DFT results

| Compound | Space group | System | Functional | Remark | E_form [eV] |
|---|---|---|---|---|---|
| rhombohedral Si4C3Sn | #160 | neutral vacancy on the Si sublattice (V_Si) (next to 4 C), 32-atom supercell, elemental reference states | DFT-r2SCAN | - | 4.95 |
| hexagonal AlCa3Na3Sb4 | #186 | neutral vacancy on the Na sublattice (V_Na), 44-atom supercell, elemental reference states | SOGGA | doubtful | 1.30 |